Calculated properties

[DFT-r2SCAN] NiPt2Cu3 (space group #156): unit-cell volume = 77.83 Å³, number of formula units Z = 1, volume per atom = 12.97 Å³
[EAM (force field)] Al3CuTi2 (space group #194) (remark: doubtful: it relaxed to a cell whose proportions differ from the given one's by over 8%): unit-cell volume = 193.2 Å³, number of atoms in the cell = 12
[DFT-HSE06] AlRbS2 (space group #40): volume of the unit cell (16 atoms) = 519.9 Å³
[SevenNet-l3i5 (machine-learned potential)] CuRu (space group #51): unit cell volume = 52.69 Å³, number of atoms in the cell = 4
[r2SCAN+D4+SOC] C10H11NTe (space group #2): unit cell volume = 485.0 Å³, number of atoms in the cell = 46
[rVV10] SnZrHfTe6 (space group #156): unit cell volume (Z = 1) = 290.8 Å³
[DFT-r2SCAN] Cu2Cs2F9 (space group #123): cell volume (Z = 1) = 263.4 Å³
[r2SCAN+rVV10] KLaO2 (space group R-3m): volume of the unit cell (hexagonal axes) = 219.7 Å³, number of atoms in the cell = 12
[DFT-r2SCAN] Mg3PdAl3Ge2 (space group P-62m): unit-cell volume (9 atoms) = 157.7 Å³
[DFT-r2SCAN] Sn3CuK (space group #107): unit cell volume (Z = 2) = 262.5 Å³, volume per atom = 26.25 Å³
[PET-MAD-S 1.6 (machine-learned potential)] MoCrTa4Ti4 (space group #2): unit-cell volume = 167.6 Å³, number of formula units Z = 1
[DFT (LDA)] Ba2N (space group #129): conventional cell volume (6 atoms) = 243.1 Å³, volume per atom = 40.51 Å³
[DFT-r2SCAN] V4Si (space group #148): unit cell volume (hexagonal axes) = 1544 Å³, number of formula units Z = 24, volume per atom = 12.87 Å³
[PET-OMAD-S+D3(BJ) (machine-learned potential)] In3AlAsSb3 (space group Cm): unit cell volume = 485.9 Å³, number of atoms in the cell = 16
[rev-vdW-DF2] AlBN2 (space group P-62m): conventional cell volume = 133.5 Å³, number of atoms in the cell = 12
[DFT-PBEsol] AlCuCoTa (space group #99): conventional cell volume = 52.06 Å³, number of atoms in the cell = 4
[DFT-r2SCAN] TiMg6Y (space group #123): cell volume = 183.6 Å³, number of formula units Z = 1, volume per atom = 22.95 Å³
[r2SCAN+rVV10] HgCd3S4 (space group Pmn21): conventional cell volume (16 atoms) = 402.9 Å³
[DFT-PBE] Ga2PSb (space group #156): conventional cell volume = 101.1 Å³, number of formula units Z = 1
[DFT-r2SCAN] Cu9Rb2S6 (space group #25): conventional cell volume = 311.6 Å³, number of formula units Z = 1
[r2SCAN+D3(BJ)] CuInI4 (space group C2/m): unit cell volume = 402.1 Å³, number of atoms in the cell = 12
[DFT-PBEsol] CuV3 (space group #65): cell volume (8 atoms) = 100.0 Å³, volume per atom = 12.50 Å³
[r2SCAN+rVV10] CsCl-type CsI: volume of the unit cell (Z = 1) = 93.36 Å³
[DFT-r2SCAN] C14 Os2Sc: unit cell volume (12 atoms) = 198.1 Å³